DFT results

| Compound | Space group | Method | Result | observed |
|---|---|---|---|---|
| LaMnC | #129 | r2SCAN | ρ 6.46 g/cm³; signed distance to the hull of all other phases (positive above) 68 meV per atom; cohesion energy 5.09 eV per atom; DOS at the Fermi level 0.66 per eV per atom | - |
| Na3Tm5Ag2Te10 | #12 | HSEsol | ρ 6.94 g/cm³; signed distance to the hull of all other phases (positive above) 39 meV per atom | - |
| Na2PtO2 | Immm | PBE | ρ 6.58 g/cm³; cohesion energy 3.82 eV per atom | - |
| Ni7O8 | #225 | r2SCAN+U+rVV10 | ρ 6.33 g/cm³; signed distance to the hull of all other phases (positive above) -8 meV per atom | - |
| Cs2Cd3Te4 | Ibam | r2SCAN+rVV10 | ρ 5.42 g/cm³; cohesion energy 2.60 eV per atom | Cs2Cd3Te4 (phase not stated): density 5.54 g/cm³ |
| MgRhSeCl3 | P21/m | r2SCAN+rVV10 | ρ 4.06 g/cm³; signed distance to the hull of all other phases (positive above) 7 meV per atom; cohesion energy 3.87 eV per atom | - |
| KIF6 | #148 | vdW-DF-cx | ρ 3.45 g/cm³; signed distance to the hull of all other phases (positive above) -13 meV per atom | - |
| LaThB2N2 | C2/m | r2SCAN | ρ 8.44 g/cm³; signed distance to the hull of all other phases (positive above) 24 meV per atom; cohesion energy 6.61 eV per atom; DOS at the Fermi level 0.19 per eV per atom | - |